orthorhombic PtSn$_{2}$ (space group Pnnm, orthorhombic) was studied in r2SCAN, where its formation enthalpy equals -0.41 eV per atom.